Within DFT-r2SCAN, the 189Os Mössbauer spectrum of tetragonal Er2Os3Ga10 (P4/mbm, No. 127) is found to have a mean isomer shift against a source of ¹⁸⁹Ir of 0.69 mm/s.